Calculated properties

[DFT-r2SCAN] CuAuTe2 [P3m1]: ρλ perpendicular to the c-axis = 12.17 10⁻¹⁶ Ω m², ρλ product along [001] = 16.69 10⁻¹⁶ Ω m²
[DFT-PBEsol] Mo2CGe [#160], cell parameters taken from V2CGe: ρλ perpendicular to the c-axis = 7.220 10⁻¹⁶ Ω m², ρλ product along [001] = 9.946 10⁻¹⁶ Ω m²
[DFT-PBEsol] La2Ni2SiAs [#187]: ρλ perpendicular to the c-axis = 17.35 10⁻¹⁶ Ω m², Hill-averaged Poisson ratio = 0.327, vL (polycrystal) = 4.776 km s⁻¹, shear sound speed (polycrystalline) = 2.423 km s⁻¹, Debye temperature ΘD from the average sound velocity = 298.2 K
[DFT-r2SCAN] BaNa2La [#123], cell parameters taken from BaCa2La: ρλ perpendicular to the c-axis = 14.29 10⁻¹⁶ Ω m², ρλ product along [001] = 30.98 10⁻¹⁶ Ω m²
[DFT-PBEsol] NbRu3 [#139]: ρλ perpendicular to the c-axis = 5.739 10⁻¹⁶ Ω m², ρλ product along [001] = 5.281 10⁻¹⁶ Ω m²
[DFT-PBEsol] ScLaRu2Sn2 [#99]: ρλ perpendicular to the c-axis = 18.46 10⁻¹⁶ Ω m², ρλ product along [001] = 34.86 10⁻¹⁶ Ω m², Hill-averaged Poisson ratio = 0.354